Simulation summary

GeSiAsP (P3m1) by r2SCAN+rVV10 => field gradient Vzz (As) -7.55 ×10²¹ V/m², field gradient's asymmetry (As) 0.00, quadrupole coupling size (As) 56.8 MHz, highest NQR line (As) 28.4 MHz, field gradient Vzz (P) -6.70 ×10²¹ V/m², field gradient's asymmetry (P) 0.00